Calculated properties

TiIrAl2 (I-4m2) | DFT-r2SCAN | cell volume V (8 atoms): 117.5 Å³
VCs<sub>2</sub>Br<sub>6</sub> (No. 139) | r2SCAN+U+rVV10 | cell volume V: 591.3 Å³ | number of formula units Z: 2 | volume per atom: 32.85 Å³
SnHfO<sub>4</sub> (No. 11) | DFT (LDA) | cell volume V (Z = 2): 133.7 Å³
Sr2H2IBr (P4mm) | r2SCAN+rVV10 | cell volume V: 141.7 Å³ | number of atoms in the cell: 6
CoTaSi<sub>2</sub> (No. 55) | DFT-r2SCAN | cell volume V (48 atoms): 618.7 Å³ | volume per atom: 12.89 Å³
GaScP<sub>2</sub> (No. 156) | PET-OMAD-S+D3(BJ) (machine-learned potential) | cell volume V (Z = 2): 176.2 Å³
PtGeO (No. 29) | DFT-PBEsol | cell volume V: 164.6 Å³ | number of atoms in the cell: 12
Ba<sub>2</sub>N<sub>2</sub>F (No. 15) | DFT-PBEsol | cell volume V: 386.2 Å³ | number of formula units Z: 4
Cs<sub>2</sub>CN<sub>2</sub>HCl (No. 62) | DFT-r2SCAN | cell volume V (Z = 4): 671.4 Å³
Ru<sub>2</sub>Sm<sub>5</sub> (No. 15) | DFT-r2SCAN | cell volume V (28 atoms): 761.3 Å³ | volume per atom: 27.19 Å³
In (No. 229) | DFT-PBE | cell volume V (2 atoms): 55.67 Å³
Na3LiHf2Se6 (C2/m) | DFT-r2SCAN | cell volume V (24 atoms): 549.8 Å³ | volume per atom: 22.91 Å³
Ni3GeP2 (Cmc21) | DFT-r2SCAN | cell volume V: 305.8 Å³ | number of formula units Z: 4
Ga2Se3 (P61) | DFT-r2SCAN | cell volume V (Z = 6): 761.7 Å³
Al<sub>2</sub>In<sub>4</sub>P<sub>3</sub>As<sub>3</sub> (No. 8) | DFT-PBEsol | cell volume V (Z = 2): 597.0 Å³ | volume per atom: 24.87 Å³
Chevrel-phase Mo<sub>6</sub>BaS<sub>8</sub> | DFT-r2SCAN | cell volume V (hexagonal axes): 905.4 Å³ | number of formula units Z: 3